Calculated properties

compound & functional & result \\
\hline
Pm-3m VTc(110) on I-42d CdSnP2(110) & r2SCAN+rVV10 & shortest distance across the interface 2.31 Å; interface dipole 0.61 eV \\
Pnnm PtGe2(010) on Fm-3m KBr(100) & r2SCAN+rVV10 & shortest distance across the interface 3.09 Å; interface dipole 0.968 eV \\
P63/mmc Zr(10-10) grown on P-31m Li2ZrF6(10-11) & r2SCAN+rVV10 & shortest distance across the interface 2.19 Å; interface dipole 0.01 eV \\
P4/mbm Hf3Si2(100) grown on P42/mnm MgF2(110) & r2SCAN+rVV10 & shortest distance across the interface 2.18 Å; interface dipole -0.254 eV \\
Immm V3B4(112) grown on Cmc21 Ag2GeS3(100) & r2SCAN+rVV10 & shortest distance across the interface 1.82 Å; interface dipole -0.80 eV \\
Pm-3m CoAl(100) on P21/c ZnAs2(100) & r2SCAN+rVV10 & shortest distance across the interface 2.26 Å; interface dipole 0.49 eV \\
Fm-3m Cu(111) grown on P63/mmc AuSn(0001) & r2SCAN+rVV10 & shortest distance across the interface 2.54 Å; contact potential difference 0.224 eV \\
R-3m CuRhO2(10-14) grown on F-43m AlP(110) & r2SCAN+rVV10 & shortest distance across the interface 1.74 Å \\
Fm-3m Co(100) grown on F-43m AlP(100) & r2SCAN+rVV10 & shortest distance across the interface 2.24 Å; interface dipole -1.92 eV \\
Im-3m Li(110) on P21/c ZrO2(110) & r2SCAN+rVV10 & shortest distance across the interface 1.83 Å; interface dipole 1.21 eV \\
P4/nmm PaAs2(001) grown on P-4m2 AlInAs2(100) [zincblende (110)] & r2SCAN+rVV10 & shortest distance across the interface 2.49 Å; interface dipole -0.09 eV \\
Cmcm Pd3S(001) on P21/m ZrSe3(001) & r2SCAN+rVV10 & shortest distance across the interface 2.43 Å \\
R-3c Ga2O3(0001) grown on P41212 SiO2(101) & r2SCAN+rVV10 & shortest distance across the interface 1.60 Å; interface dipole -2.97 eV \\
P63/mcm Y5Ge3(10-10) grown on P63/mmc MoTe2(0001) & r2SCAN+rVV10 & shortest distance across the interface 3.03 Å; interface dipole -1.26 eV \\
Pm-3m TmIn3(110) on Pnma YScO3(001), fit 2 & r2SCAN+rVV10 & shortest distance across the interface 2.09 Å; interface dipole 0.783 eV \\
C2/m TaAs2(20-1) on Fd-3m C(110) & r2SCAN+rVV10 & shortest distance across the interface 2.02 Å \\